First-principles data

r²SCAN run on Li3YbSb2 in P-3m1 finished: DOS at EF with SOC = 0.90 per eV per atom
r²SCAN run on WN in Cm finished: DOS at EF with SOC = 0.10 per eV per atom, SOC-corrected cohesive energy = 6.62 eV per atom
r²SCAN run on MgAg2Au5 in I4/mmm finished: DOS at EF with SOC = 0.29 per eV per atom
r²SCAN run on HfZrTiNi2Pd2As4 in Pm finished: DOS at EF with SOC = 0.16 per eV per atom
r2SCAN+rVV10 run on LaRh4Bi12 in Im-3 finished: DOS at EF with SOC = 0.73 per eV per atom
r²SCAN run on FeCo2Ir in P4/mmm finished: DOS at EF with SOC = 0.69 per eV per atom, SOC-corrected cohesive energy = 5.09 eV per atom
r²SCAN run on NbIr2 in I41/amd finished: DOS at EF with SOC = 0.52 per eV per atom, SOC-corrected cohesive energy = 7.01 eV per atom
r²SCAN run on UIr2Si2 in I4/mmm finished: DOS at EF with SOC = 0.39 per eV per atom
r²SCAN run on FeCoIr2 in I-4m2 finished: DOS at EF with SOC = 0.89 per eV per atom, SOC-corrected cohesive energy = 5.53 eV per atom
r²SCAN run on CaScAu2Si2 in P-6m2 finished: DOS at EF with SOC = 0.42 per eV per atom
r²SCAN run on CaHgSn in P63/mmc finished: DOS at EF with SOC = 0.17 per eV per atom
r²SCAN run on Sc5IrAg4 in P4/mmm finished: DOS at EF with SOC = 0.71 per eV per atom